First-principles data

Within DFT (r2SCAN), MnNi in Imma is found to have a maximum magnetic moment on an individual atom of 3.76 Bohr magnetons, a magnetization of 0.00 T, an abs((N_↑ − N_↓)/(N_↑ + N_↓)) at EF of 0.00 % and an energetic preference for ferromagnetism over the lowest-lying alternative ordering of -10 meV per magnetic atom.
VSn₂ in Fddd was studied in DFT (r2SCAN), where its maximum magnetic moment on an individual atom equals 1.93 Bohr magnetons, its magnetization equals 0.00 T, its abs((N_↑ − N_↓)/(N_↑ + N_↓)) at EF equals 0.00 % and its energetic preference for ferromagnetism over the lowest-lying alternative ordering equals -74 meV per magnetic atom.
FeCo₄Al₃ in P4/mmm was studied in DFT (r2SCAN) (remark: the magnetic order is undecided), where its maximum magnetic moment on an individual atom equals 3.03 Bohr magnetons, its magnetization equals 0.70 T, its abs((N_↑ − N_↓)/(N_↑ + N_↓)) at EF equals 45 % and its energetic preference for ferromagnetism over the lowest-lying alternative ordering equals 0.0 meV per magnetic atom.
trirutile copper(II) tantalate was studied in r2SCAN+U, where its maximum magnetic moment on an individual atom equals 0.77 Bohr magnetons, its magnetization equals 0.00 T and its energetic preference for ferromagnetism over the lowest-lying alternative ordering equals -9 meV per magnetic atom.
NiCoSe4 in P21/c was studied in DFT (r2SCAN), where its maximum magnetic moment on an individual atom equals 1.18 Bohr magnetons, its magnetization equals 0.11 T, its abs((N_↑ − N_↓)/(N_↑ + N_↓)) at EF equals 100 % and its energetic preference for ferromagnetism over the lowest-lying alternative ordering equals -46 meV per magnetic atom.
La₃Ni₂₆ in P-3m1 was studied in DFT (r2SCAN) (remark: the magnetic order is undecided), where its maximum magnetic moment on an individual atom equals 0.79 Bohr magnetons, its magnetization equals 0.41 T, its abs((N_↑ − N_↓)/(N_↑ + N_↓)) at EF equals 58 % and its energetic preference for ferromagnetism over the lowest-lying alternative ordering equals 4 meV per magnetic atom.
FeSiB in C2/m was studied in DFT (r2SCAN), where its maximum magnetic moment on an individual atom equals 1.08 Bohr magnetons, its magnetization equals 0.00 T, its abs((N_↑ − N_↓)/(N_↑ + N_↓)) at EF equals 0.00 % and its energetic preference for ferromagnetism over the lowest-lying alternative ordering equals -43 meV per magnetic atom.
Co₂Au₂O₅ in P4₂mc was studied in r2SCAN+U, where its maximum magnetic moment on an individual atom equals 2.45 Bohr magnetons, its magnetization equals 0.00 T and its energetic preference for ferromagnetism over the lowest-lying alternative ordering equals -44 meV per magnetic atom.
Mn₆FeSnN₂ in Fm-3m was studied in DFT (r2SCAN), where its maximum magnetic moment on an individual atom equals 2.99 Bohr magnetons, its magnetization equals 2.07 T, its abs((N_↑ − N_↓)/(N_↑ + N_↓)) at EF equals 37 % and its energetic preference for ferromagnetism over the lowest-lying alternative ordering equals 16 meV per magnetic atom.
Hf₇MoO₁₆ in P1 was studied in DFT (r2SCAN) (remark: the magnetic order is undecided), where its maximum magnetic moment on an individual atom equals 1.11 Bohr magnetons, its magnetization equals 0.09 T and its energetic preference for ferromagnetism over the lowest-lying alternative ordering equals -1 meV per magnetic atom.
Sr₂Fe₂Rh₃B₄ in Fmmm was studied in DFT (r2SCAN), where its maximum magnetic moment on an individual atom equals 1.41 Bohr magnetons, its magnetization equals 0.20 T, its abs((N_↑ − N_↓)/(N_↑ + N_↓)) at EF equals 33 % and its energetic preference for ferromagnetism over the lowest-lying alternative ordering equals 5 meV per magnetic atom.
Ti₃Ge in I4/mmm was studied in DFT (r2SCAN), where its maximum magnetic moment on an individual atom equals 0.65 Bohr magnetons, its magnetization equals 0.00 T, its abs((N_↑ − N_↓)/(N_↑ + N_↓)) at EF equals 0.00 % and its energetic preference for ferromagnetism over the lowest-lying alternative ordering equals -12 meV per magnetic atom.